Simulation summary

Calculations on LiI (P6₃mc) with r2SCAN+rVV10, with polar phonons by Feynman's polaron yield a m_p* (large electron polaron) of 0.435 m_e and a hole large-polaron effective mass of 2.887 m_e.
Calculations on K₂SiP₂ (Ibam) with r2SCAN+rVV10, with polar phonons by Feynman's polaron yield a m_p* (large electron polaron) of 1.005 m_e.
Calculations on BaSc2Te4 (Pnma) with r2SCAN+rVV10, with polar phonons by Feynman's polaron yield a m_p* (large electron polaron) of 0.614 m_e and a hole large-polaron effective mass of 0.529 m_e.
With r2SCAN, with polar phonons by Feynman's polaron, we obtain for CuKSe (P6₃/mmc) a m_p* (large electron polaron) of 0.133 m_e and a hole large-polaron effective mass of 0.642 m_e.
Calculations on MgSeS (P2₁3) with r2SCAN+rVV10 yield a m_p* (large electron polaron) of 0.882 m_e, a Fröhlich coupling constant for electrons of 1.03, a binding energy of the large electron polaron of 41.9 meV, a Fröhlich polaron coupling constant α_h of valence-band holes of 1.28, an E_b of the large hole polaron of 52.7 meV and a mean longitudinal optical phonon energy ħω_LO of 40 meV.
With r2SCAN+D4, with polar phonons by Feynman's polaron, we obtain for LuHS (P-6m2) a m_p* (large electron polaron) of 0.318 m_e and a hole large-polaron effective mass of 0.243 m_e.
Calculations on Zn₂P₂S₆ (C2/m) with r2SCAN+rVV10, with polar phonons by Feynman's polaron yield a m_p* (large electron polaron) of 0.395 m_e.
With r2SCAN, with polar phonons by Feynman's polaron, we obtain for chalcopyrite AlAgSe₂ (I-42d) a m_p* (large electron polaron) of 0.176 m_e.